When zinc-blende GaAs [F-43m] (+1.5% shear strain between [110] and [001]) is calculated with PET-MAD-S 1.6 (machine-learned potential), the E(ε) − E(0) is 0.793 meV atom⁻¹ and the shear component of the stress tensor is 0.758 GPa.

When Sr5Mn3O8 [F222] is calculated with r²SCAN+U, the calculated density is 5.13 g/cm³.